With MS2, we obtain for Si3CGe2 [Imm2] a cell volume of 203.7 Å³, a number of atoms in the cell of 12 and a volume per atom of 16.98 Å³.

Calculations on SnCa4S5 [I4/mmm] with HSE06 yield a cell volume (20 atoms) of 469.8 Å³ and a volume per atom of 23.49 Å³.

Calculations on Nb3TaN4O4 [Cm] with PBEsol yield a volume of the conventional unit cell of 323.0 Å³, a number of formula units Z of 2 and a volume per atom of 13.46 Å³.

With PBE+U, we obtain for NiInF5 [Cmcm] a volume of the conventional unit cell of 416.4 Å³, a number of formula units Z of 4 and a volume per atom of 14.87 Å³.